Formula, System, Functional, Remark, "Unrelaxed charge transition level from E_VBM, +1 → 0 in the +1 geometry [eV]", E_CBM − ε_vert(+1→0) [eV]
a-O₆₆.₆₇Si₃₃.₃₃, "holes trapped by the film itself, arithmetic mean over sites", HSE, this method missed its lab check; a learned potential made the glass; HSE06 spreads holes too much in silica, 1.50, 5.99